Computed values

MgPuO4 (Cmmm, No. 65) / harmonic phonons (r2SCAN, with PBE+U's Born charges) / vibrational entropy at 298 K by r2SCAN 120.0 J/(mol K) / lowest phonon among the waves that double the cell (negative if imaginary) by r2SCAN 54 cm⁻¹ / highest phonon at Γ without the LO shift by r2SCAN 711 cm⁻¹ / mean phonon frequency by r2SCAN 337 cm⁻¹ / zero-point energy by r2SCAN 62.6 meV per atom / most imaginary phonon (negative, or 0 if there is none) by r2SCAN 0 cm⁻¹
ReGaGe (I4mm, No. 107) / r2SCAN, harmonic / vibrational entropy at 298 K by r2SCAN 92.1 J/(mol K) / lowest phonon among the waves that double the cell (negative if imaginary) by r2SCAN 119 cm⁻¹ / highest phonon at Γ without the LO shift by r2SCAN 283 cm⁻¹ / mean phonon frequency by r2SCAN 178 cm⁻¹ / zero-point energy by r2SCAN 33.2 meV per atom / most imaginary phonon (negative, or 0 if there is none) by r2SCAN 0 cm⁻¹